{"compound": "ZnP", "space_group": "P1̄", "method": "r2SCAN", "CIE 1976 lightness": 67, "CIE a*": 1, "b* coordinate in CIELAB colour space": -4, "CIELAB chroma": 4}
{"compound": "SnNb2O6", "space_group": "R3", "method": "r2SCAN+rVV10", "STH binding energy [eV]": 0.55, "single-particle level of the hole polaron measured from the VBM [eV]": 1.40}
{"compound": "Nb2MnPd", "space_group": "P4/mmm", "method": "r2SCAN", "energy width ΔE of the hyperbolic window [eV]": 0.00, "mean ε2 over 800–2500 nm (interband only, no Drude term)": 52}
{"compound": "LaAgOTe", "space_group": "P4/nmm", "system": "point defect F_O, in the growth that favours it most", "method": "r2SCAN with HSE06 band edges", "formation energy in the +1 charge state with the Fermi level at the valence band maximum [eV]": -0.67}
{"compound": "Nb(110) on KBr(001) (rock salt structure)", "method": "r2SCAN+rVV10", "interfacial spacing d [Å]": 2.30}
{"compound": "Zr₆GaC₄", "space_group": "Cmcm", "method": "r2SCAN", "saturation magnetisation μ_0M_s [T]": 0.021, "spin polarization P at the Fermi energy [%]": 0.0}
{"compound": "C₃₂H₂₂F₂N₆NiS₄", "space_group": "P1̄", "method": "r2SCAN+rVV10", "m_e* [mₑ]": 21.00}
{"compound": "ScIrCu₆", "space_group": "Fm3̄m", "method": "r2SCAN+SOC", "electronic DOS in a window of about ±0.2 eV centered on the Fermi energy [states/eV per atom]": 0.433}
{"compound": "CrW3S8", "space_group": "P-6m2", "method": "HSE06", "theoretical E_gap [eV]": 0.00}
{"compound": "ScGaAl₂S₆", "space_group": "C2/c", "method": "r2SCAN", "electron mass 6° off the c-axis [mₑ]": 0.41, "conduction-band effective mass along b [mₑ]": 1.1, "m_n* at 6° to the bc-plane normal [mₑ]": 3.1}
{"compound": "Sc2S2Te", "space_group": "Immm", "system": "(010) surface, 12.6 Å film", "method": "rev-vdW-DF2", "remark": "doubtful: it includes the strain energy of another functional's geometry", "surface energy γ [J/m²]": 0.54}
{"compound": "PdCo₃SiGe₃", "space_group": "Cm", "system": "(010) slab, 7.1 Å film", "method": "r2SCAN", "mean nearest-neighbor separation [Å]": 2.287, "slab thickness between the outermost nuclei [Å]": 6.140, "closest atom–atom distance [Å]": 2.198}
{"compound": "HfVTe4", "space_group": "P-3m1", "system": "2 + 2 superlattice", "method": "rVV10", "magnetic moment per atom [μ_B/atom]": 0.21}
{"compound": "C10H8Br2Cl2N2Pt", "space_group": "P-1", "system": "at 2 GPa", "method": "rVV10", "lowest q = 0 optical phonon frequency ν_opt (minus sign if imaginary) [cm-1]": 48.25}
{"compound": "crystalline Hf₃VN₄/a-HfO₂ interface, interfacial oxygen 7 nm⁻²", "method": "r2SCAN with HSE06 band edges", "remark": "a learned potential made the glass; doubtful", "p-type Schottky barrier height [eV]": 3.332}
{"compound": "Bi₃Ru₃O₁₁", "space_group": "Pn3̄", "method": "r2SCAN", "density [g/cc]": 9.10, "experiment": "density = 8.8 g/cm³ (Bi3GaSb2O11 type, directly measured, not X-ray density)"}